formula  symmetry  case  functional  remark  result
Ba5Er2Al2ZrO13  P6_3/mmc  -  DFT-r2SCAN  4f levels left out  E_hull 10 meV per atom; D_calc 5.97 g/cm3
K2Co(SeO4)2·2H2O  P-1  -  r2SCAN+U  -  average Bader volume per K atom 19.5 Å^3; average Bader volume per Co atom 9.3 Å^3; average Bader volume per H atom 1.8 Å^3; average Bader volume per Se atom 8.4 Å^3; average Bader volume per O atom 16.5 Å^3
K2NiAs2  Cmcm  -  HSE06 + spin-orbit coupling  -  900 K conductivity-to-relaxation-time ratio (undoped) 0.0048 ×10¹⁸ per Ω m s
Sc2InTe2S2  C2/m  -  DFT-HSE06  doubtful: it relaxed to a cell whose proportions differ from the given one's by over 8%  volume per atom 28.2 Å³/atom
VMo2TaS8  Pmm2  +4.5% shear deformation between [010] and [100]  r2SCAN+D3(BJ)  -  computed band gap 0.00 eV
Ru3CoNiAl5  P4mm  at 8 GPa  DFT-r2SCAN  -  volume per atom 12.2 Å³/atom
Ca6Mg3In  P2_1/m  -  DFT-r2SCAN  -  average Bader volume per Ca atom 19.1 Å^3; average Bader volume per Mg atom 50.2 Å^3; average Bader volume per In atom 60.1 Å^3
Hf3FeZn  Fmmm  -  DFT-r2SCAN  -  volume per atom 18.4 Å³/atom
Ti2TaNbCo12  P4/mmm  +1.6% uniaxial strain along [100]  DFT-r2SCAN  -  volume per atom 11.5 Å³/atom
WTlCl6  F-43m  -  DFT-HSE06  -  DOS within ~0.2 eV of EF 0.997 states/eV per atom
LaSc5In4  P4/mmm  -  DFT-r2SCAN  -  perceptual lightness L* 80; color coordinate a* 0.00; CIE b* 0.00; chroma (C*ab) 0.00
ScRh2PtB  P4/mmm  same cell size and shape as ScRh2NiB  mBEEF  -  DOS within ~0.2 eV of EF 0.081 states/eV per atom
NbCr2Se5S  Cm  +0.5% uniaxial strain along [010]  PBEsol+DMFT  -  maximum long-time d-shell magnetic moment in the paramagnetic phase 2.786 Bohr magnetons; max. instantaneous d moment 3.119 Bohr magnetons
CaLaAgSe3  P2_1/m  -  r2SCAN+rVV10  -  CBM effective mass 0.53 m_0
Li7NbO6  R3  -  DFT-r2SCAN  -  E_hull 39 meV per atom; E_coh per atom 4.79 eV per atom; D_calc 3.08 g/cm3
non-crystalline Al2O3–TiO2 (63.9 mol% Al2O3, 36.1 mol% TiO2)  -  -  r2SCAN+rVV10  a learned potential made the glass  material density 3.347 g/cm3; Young's modulus E 145.814 GPa; avg. CN of cations 4.848; average nearest-neighbor bond length 1.844 Å; formation energy relative to the pure elements -3.229 eV per atom